Computed values

## Mo
DFT-PBEsol results
cell volume V: 30.63 Å³
number of atoms in the cell: 2

## Cu3Au-type PdCu3
optB86b-vdW results
cell volume V: 50.19 Å³
number of formula units Z: 1

## CaSrCrBiSe6 in F-43m
SevenNet-l3i5 (machine-learned potential) results
cell volume V: 1139 Å³
number of formula units Z: 4

## Ca2TiReO6 in C2/m
DFT (r2SCAN) results
cell volume V (20 atoms): 230.6 Å³

## SnBi in P-3m1
DFT (r2SCAN) results
cell volume V: 148.7 Å³
number of formula units Z: 2

## VRh in Cmmm
DFT (r2SCAN) results
cell volume V (8 atoms): 107.4 Å³
volume per atom: 13.43 Å³

## FrNaLiP in Pmn21
PET-MAD-S 1.6 (machine-learned potential) results
cell volume V (Z = 2): 232.3 Å³

## Fe3RhGe4 in R3
DFT (r2SCAN) results
cell volume V (hexagonal axes, Z = 3): 321.6 Å³
volume per atom: 13.40 Å³

## Ca3Bi3As2PSe3 in Cm
hybrid DFT (HSE06) results
cell volume V: 641.2 Å³
number of atoms in the cell: 24
volume per atom: 26.72 Å³

## L12 Pt3Ga
DFT (r2SCAN) results
cell volume V (4 atoms): 59.81 Å³

## Cd5STe4 in Imm2
PET-OMAD-S (machine-learned potential) results
cell volume V: 641.9 Å³
number of atoms in the cell: 20
volume per atom: 32.09 Å³

## CdTiO3 in R3c
DFT-PBE results
cell volume V (hexagonal axes): 353.7 Å³
number of formula units Z: 6

## Ag2CdSnSe2Te2 in Aem2
DFT-PBEsol results
cell volume V: 961.2 Å³
number of atoms in the cell: 32
volume per atom: 30.04 Å³

## ZnMnTe2 in P-3m1
PET-OMat-S (machine-learned potential) results
remark: not the ground state
cell volume V: 97.44 Å³
number of atoms in the cell: 4

## Y2Pt4ZnGa3 in P-4m2
SevenNet-0 (machine-learned potential) results
cell volume V (10 atoms): 186.2 Å³
volume per atom: 18.62 Å³

## orthorhombic PtSi in Pnma
DFT (r2SCAN) results
cell volume V (Z = 4): 120.6 Å³
volume per atom: 15.08 Å³

## minium (Pb3O4)
r2SCAN+D3 results
cell volume V (Z = 4): 515.8 Å³

## white tin (Sn)
DFT-PBEsol results
cell volume V (4 atoms): 107.4 Å³

## wurtzite HgS
Stillinger-Weber (force field) results
cell volume V (Z = 2): 100.5 Å³
volume per atom: 25.13 Å³

## Au5Tl in Cmmm
DFT (LDA) results
cell volume V (12 atoms): 212.1 Å³

## Be2CdHgSe4 in I-42m
hybrid DFT (HSE06) results
cell volume V: 360.0 Å³
number of formula units Z: 2
volume per atom: 22.50 Å³

## W4Ni3 in P6/mmm
DFT-PBEsol results
cell volume V (Z = 1): 92.94 Å³

## TiV2Sn in Ama2
SevenNet-0 (machine-learned potential) results
cell volume V: 256.8 Å³
number of formula units Z: 4

## K2GaAlTe4 in I-42m
r2SCAN+rVV10 results
cell volume V: 505.6 Å³
number of formula units Z: 2
volume per atom: 31.60 Å³

## Ho3Ni6Si2 in Im-3m
DFT (r2SCAN) results
cell volume V (44 atoms): 652.5 Å³
volume per atom: 14.83 Å³

## NpPt2Ge2 in I4/mmm
DFT (r2SCAN) results
remark: not the ground state; doubtful: it relaxed to a cell whose proportions differ from the given one's by over 8%
cell volume V: 188.8 Å³
number of atoms in the cell: 10

## Na2In2GeSe6 in Cc
r2SCANh results
cell volume V (Z = 4): 1287 Å³

## Nb2O3F3 in Cm
r2SCAN+rVV10 results
cell volume V: 513.0 Å³
number of atoms in the cell: 32
volume per atom: 16.03 Å³

## Ca2CuNiIn4 in Amm2
MACE-MPA-0 (machine-learned potential) results
cell volume V: 355.8 Å³
number of formula units Z: 2

## MgIn2Ga in R3m
DFT (r2SCAN) results
cell volume V (hexagonal axes): 2361 Å³
number of formula units Z: 24

## Ga2AlPAs2 in P3m1
DFT-PBE results
cell volume V (6 atoms): 136.1 Å³
volume per atom: 22.68 Å³

## Cu2ZnSiS2Se2 in Fmm2
PET-MAD-S 1.6 (machine-learned potential) results
cell volume V (Z = 4): 622.9 Å³